Computed values

Fe6Co in R-3m, #166; DFT (r2SCAN); maximum local moment m_max 2.88 Bohr magnetons; μ_0M_s 2.53 T; spin polarization ratio at the Fermi energy (absolute value) 59 %; FM stabilisation energy against the most favourable competing order 159 meV per magnetic atom
LiV2O5 in Pmn21, #31; r2SCAN+U; maximum local moment m_max 0.64 Bohr magnetons; μ_0M_s 0.00 T; FM stabilisation energy against the most favourable competing order -16 meV per magnetic atom